Computed values

MgZnO2 (P3m1) | MACE-MPA-0 (machine-learned potential) | unit cell volume (4 atoms): 49.04 Å³
LaZnSiSb (Cmcm) | r2SCAN+rVV10 | volume of the unit cell (32 atoms): 729.9 Å³
V2Ta3Nb2C7 (R3m) | DFT-PBEsol | volume of the unit cell (hexagonal axes, Z = 3): 436.0 Å³
wurtzite AlAs (P63mc) | GFN1-xTB (tight binding) | unit cell volume: 86.77 Å³ | number of atoms in the cell: 4
Ag6MgS4 (P42/nmc) | DFT-r2SCAN | volume of the conventional unit cell: 473.2 Å³ | number of formula units Z: 2
In2GaAs3 (C2/m) | DFT-PBEsol | volume of the unit cell (24 atoms): 522.8 Å³
Pd4NiAuIn6 (I4/mmm) | HSEsol | volume of the conventional unit cell (Z = 2): 406.6 Å³
Ir4Sb4Se3S (R3) | DFT-r2SCAN | unit-cell volume (hexagonal axes): 712.6 Å³ | number of atoms in the cell: 36